Calculated properties

| Formula | Symmetry | Functional | Remark | Result |
|---|---|---|---|---|
| RbInGeBr₆ | P312, #149 | PET-OMat-S (machine-learned potential) | - | cell volume (Z = 1) 349.9 Å³; volume per atom 38.88 Å³ |
| Cd₂SSe | P3m1, #156 | PBEsol | - | unit-cell volume 105.1 Å³; number of formula units Z 1 |
| Ta₂Mo | P4/mmm, #123 | HSE03 | - | unit cell volume 102.4 Å³; number of atoms in the cell 6 |
| GaScN₂ | P3m1, #156 | PET-OMat-S (machine-learned potential) | - | unit-cell volume 52.91 Å³; number of formula units Z 1; volume per atom 13.23 Å³ |
| Ti₈C₅ | R3̄m, #166 | PBE | - | unit cell volume (hexagonal axes) 484.8 Å³; number of formula units Z 3 |
| Rb₂AgCuBr₅ | Cmc2₁, #36 | r2SCAN+U+rVV10 | - | volume of the unit cell 1107 Å³; number of formula units Z 4; volume per atom 30.74 Å³ |
| CsLaW₂O₈ | I4̄, #82 | r²SCAN | - | cell volume (24 atoms) 392.9 Å³ |
| Pd₆FeCoAg₄ | I4/mmm, #139 | HSE06 | not the ground state | unit cell volume 373.3 Å³; number of formula units Z 2; volume per atom 15.55 Å³ |
| NbW₃Se₈ | P6̄m2, #187 | GFN1-xTB (tight binding) | - | unit-cell volume (Z = 1) 222.9 Å³; volume per atom 18.58 Å³ |
| Cd2ZnSTe2 | P3m1 | PBEsol | - | conventional cell volume 171.7 Å³; number of atoms in the cell 6 |
| PtNiCoAl₃ | P4mm, #99 | MACE-MPA-0 (machine-learned potential) | - | unit cell volume 76.25 Å³; number of formula units Z 1 |
| HfHg | P4/nmm, #129 | r²SCAN | - | volume of the unit cell 263.0 Å³; number of formula units Z 6; volume per atom 21.92 Å³ |